Computed values

Bi4CuGeIr7Te3Se8 [R3], temperature: 600, bands: hse06, carriers: electrons, doping: 19
functional: strained cells' stresses (r2SCAN)
P-wave modulus (AMSET input): 214 GPa